Computed values

| Compound | Symmetry | Method | Remark | Total magnetization [μB per formula unit] |
|---|---|---|---|---|
| rubidium lithium vanadium chloride Rb2LiVCl6 | C2/m, #12 | r²SCAN+U | - | 2.0 |
| millerite (NiS) | - | HSE06 | - | 0.0 |
| niobium cobalt palladium antimonide Nb8Co2PdSb4 | I-42m, #121 | r2SCAN | - | 0.00 |
| rubidium fluoride RbF | Amm2, #38 | r²SCAN+rVV10 | - | 0.00 |
| Fe2O3Pr2Se2 | I4/mmm, #139 | PBEsol+SOC | other calculations of this phase find no net moment | 10.59 |
| BaMnF4 | Cmc21 | r²SCAN+U | - | 0.00 |
| vanadium nitride V4N3 | Pbam, #55 | r2SCAN | - | 0.00 |
| BaP2Si | I-42d, #122 | r2SCAN | - | 0.00 |